Simulation summary

Br6 K2 Mn1 Pb1 (R$\bar{3}$) | r²SCAN+U+rVV10 | closest Mn–Br contact distance: 2.69 Å | closest Pb–Br contact distance: 3.00 Å | closest K–Br contact distance: 3.24 Å
Ag5 Rh1 Sc6 (Cmmm) | r²SCAN | closest Sc–Rh contact distance: 2.82 Å | closest Sc–Ag contact distance: 2.87 Å
In4 Pd1 Yb1 (Cmcm) | r²SCAN | closest Pd–In contact distance: 2.69 Å | nearest-neighbour In–In distance: 3.03 Å | closest Yb–In contact distance: 3.19 Å
Mn11 Si5 (Pm$\bar{3}$m) | r²SCAN | closest Mn–Si contact distance: 2.40 Å | nearest-neighbour Mn–Mn distance: 2.45 Å
O10 Ru3 Sr2 (P$\bar{1}$) | r²SCAN | closest Ru–O contact distance: 1.77 Å | closest Sr–O contact distance: 2.50 Å
Au9 In2 La3 (Immm) | r²SCAN | nearest-neighbour Au–Au distance: 2.71 Å | closest Au–In contact distance: 2.78 Å | closest La–Au contact distance: 3.24 Å
In5 Ti7 (C2/m) | r²SCAN | nearest-neighbour Ti–Ti distance: 2.86 Å | closest Ti–In contact distance: 2.89 Å
Au1 Cu2 Y2 (C2/m) | r²SCAN | nearest-neighbour Cu–Cu distance: 2.48 Å | closest Cu–Au contact distance: 2.56 Å | closest Y–Cu contact distance: 2.94 Å
Au1 Hg1 K1 Se2 (P2/c) | r²SCAN+rVV10 | closest Au–Se contact distance: 2.42 Å | closest Hg–Se contact distance: 2.69 Å | closest K–Se contact distance: 3.29 Å
Mn (I4/mmm) | r²SCAN | nearest-neighbour Mn–Mn distance: 2.69 Å
La2 Mn2 O7 (Fd$\bar{3}$m) | r²SCAN+U | closest Mn–O contact distance: 1.96 Å | closest La–O contact distance: 2.23 Å
Au1 Ni1 Pt4 (P4/mmm) | r²SCAN | closest Ni–Pt contact distance: 2.60 Å | nearest-neighbour Au–Au distance: 2.77 Å | nearest-neighbour Pt–Pt distance: 2.77 Å
Ba1 Ca2 In1 Rh1 (P4/mmm) | r²SCAN | closest Rh–In contact distance: 2.69 Å | closest Ca–Rh contact distance: 2.73 Å | closest Ba–Ca contact distance: 3.83 Å
Cu3 F12 Sb1 (Im$\bar{3}$m) | r²SCAN | closest Sb–F contact distance: 1.88 Å | closest Cu–F contact distance: 1.94 Å
Ca4 O9 Ta2 (P2$_{1}$/c) | r²SCAN | closest Ta–O contact distance: 1.91 Å | closest Ca–O contact distance: 2.26 Å
La2 Pt6 Zn1 (P$\bar{3}$m1) | r²SCAN | closest Pt–Zn contact distance: 2.56 Å | closest La–Pt contact distance: 2.99 Å
Cu1 Li2 P1 (P6$_{3}$/mmc) | r²SCAN | closest Cu–P contact distance: 2.31 Å | nearest-neighbour Li–Li distance: 2.55 Å
Pd4 Pt1 Sb2 (P4/mmm) | r²SCAN | closest Pd–Sb contact distance: 2.66 Å | closest Pt–Sb contact distance: 2.85 Å
Br4 Na2 Np1 O2 (C2/m) | r²SCAN+rVV10 | closest Np–O contact distance: 1.74 Å | closest Np–Br contact distance: 2.82 Å | closest Na–Br contact distance: 3.08 Å
La1 Na3 Pu2 Se6 (C2/m) | r²SCAN+rVV10 | closest Pu–Se contact distance: 2.93 Å | closest La–Se contact distance: 2.99 Å | closest Na–Se contact distance: 3.01 Å
Au1 In1 Tb1 (P$\bar{6}$2m) | r²SCAN | closest Au–In contact distance: 2.83 Å | closest Tb–Au contact distance: 3.07 Å
Ca1 Co1 Ga2 (Cmcm) | r²SCAN | closest Co–Ga contact distance: 2.44 Å | closest Ca–Co contact distance: 2.87 Å
Pt1 Rh2 Ta2 (C2/m) | r²SCAN | closest Ta–Pt contact distance: 2.71 Å | closest Ta–Rh contact distance: 2.73 Å
Ag1 Br1 Se1 Te1 (P2$_{1}$/c) | r²SCAN+rVV10 | closest Te–Se contact distance: 2.58 Å | closest Ag–Br contact distance: 2.66 Å